With r2SCAN, we obtain for RbScTe₂ (P6₃/mmc, No. 194) a formation energy of -1.48 eV/atom.

With LDA, we obtain for AgAuPbO₂ (C2/c, No. 15) (remark: doubtful: it relaxed to a cell whose proportions differ from the given one's by over 8%) a formation energy of -0.68 eV/atom.

With r2SCAN+U, we obtain for Cu₃Co₃Te₂O₁₂ (I2₁3, No. 199) a formation energy of -1.13 eV/atom.

With r2SCAN+rVV10, we obtain for Mn2PtS6 (C2/m) a formation energy of -0.66 eV/atom.